First-principles data

| crystal | symmetry | case | functional | result |
|---|---|---|---|---|
| GaMgCsBr4 | P21/m | - | DFT-HSE06 | computed Eg 3.9 eV |
| ZrTl3Br6 | P21/c | - | r2SCAN+rVV10 | average Bader charge of Tl 0.69 e; average Bader charge of Zr 1.92 e; average Bader charge of Br -0.67 e |
| Cr2FeSeS3 | Cm | 600 K | DFT-r2SCAN | lattice thermal conductivity along the a axis within a single 100 nm grain 0.90 W/mK; lattice contribution to the thermal conductivity along b within one grain of size 100 nm 1.7 W/mK; κL along c in a single 100 nm grain 1.4 W/mK |
| MgNaRbP2O7 | Cmc21 | - | DFT-r2SCAN | refractive index for polarisation parallel to the a-axis 1.485; index of refraction for b-polarized light 1.480; refractive index nc (E ∥ c) 1.467 |